crystal & space group & theory & remark & result \\
\hline
Mg$_{2}$CdZnSi$_{3}$As$_{6}$S & P1 & r2SCANh & - & net moment per formula unit 0.00 μB \\
Mn$_{4}$OF$_{6}$ & P4$_{2}$/nmc & r2SCAN+U & - & net magnetic moment 0.00 μB/formula unit \\
NaMn$_{8}$O$_{13}$ & R$\bar{3}$ & r²SCAN & another spin order may be lower & total magnetic moment 31.00 μB per formula unit \\
MnAu$_{2}$ & I4/mmm & vdW-DF-cx & - & total magnetic moment 4.02 μB/formula unit \\
VRe & Pm$\bar{3}$m & GGA-PBE & - & net magnetic moment 0.00 μB per formula unit \\
Zr$_{3}$AlC & Pm$\bar{3}$m & r²SCAN & - & net magnetic moment 0.00 μB per formula unit \\
IrNiFe2Ag3 & Cm & HSE12 & another spin order may be lower & net magnetic moment 8.44 μB per formula unit \\
LuPdAl & Pnma & r²SCAN & - & net magnetic moment 0.00 μB/formula unit \\
Fe$_{9}$Co$_{7}$ & Pm$\bar{3}$m & GGA-PBEsol & - & magnetic moment per formula unit 36.05 μB \\
Li$_{4}$MgSb$_{2}$ & R$\bar{3}$m & r2SCAN+rVV10 & - & magnetic moment per formula unit 0.00 μB \\
spinel CdCr$_{2}$Se$_{4}$ & - & GGA-PBEsol & - & magnetic moment per formula unit 6.00 μB \\
CsOCN & Ima2 & r²SCAN & - & net moment per formula unit 0.00 μB \\